{"formula": "Ag₂CdGeSTe₃", "sg": "Ama2", "xc": "PET-OMat-S (machine-learned potential)", "unit cell volume [Å³]": 980.6, "number of atoms in the cell": 32}
{"formula": "Cd₄SSe₃", "sg": "Cm", "xc": "GGA-PBEsol", "unit cell volume [Å³]": 434.0, "number of formula units Z": 2}
{"formula": "In2Ga2As3P", "sg": "P3m1", "xc": "GGA-PBEsol", "volume of the conventional unit cell [Å³]": 197.8, "number of formula units Z": 1}
{"formula": "AgH4AsO4", "sg": "P2/m", "xc": "PBE+D3(BJ)", "volume of the conventional unit cell [Å³]": 99.63, "number of atoms in the cell": 10}
{"formula": "InAlTe2ICl", "sg": "P3m1", "xc": "r2SCAN+rVV10", "unit cell volume [Å³]": 211.9, "number of atoms in the cell": 6}
{"formula": "Fe₂PtNi", "sg": "Cmmm", "xc": "GGA-PBEsol", "unit cell volume (Z = 2) [Å³]": 98.42, "volume per atom [Å³]": 12.30}
{"formula": "Sr2YbOsO6", "sg": "P21/c", "xc": "r²SCAN", "unit cell volume [Å³]": 270.6, "number of atoms in the cell": 20}
{"formula": "fluorite-type PtSn₂", "sg": "Fm3̄m", "xc": "PW91", "volume of the conventional unit cell [Å³]": 282.5, "number of atoms in the cell": 12}